First-principles data

## Sn₃Rh₃Ge₄ (Im-3m, No. 229)
DFT-r2SCAN results
magnetic moment per atom: 0.00 μB/atom

## MnCuTl₂Cl₆ (P4/mnc, No. 128)
r2SCAN+U results
magnetic moment per atom: 0.40 μB/atom

## diyttrium tritelluride (Pnma, No. 62)
r2SCAN+rVV10 results
magnetic moment per atom: 0.00 μB/atom

## Cr₂NaF₆ (Cccm, No. 66)
r2SCAN+U results
remark: the magnetic order is undecided
magnetic moment per atom: 0.33 μB/atom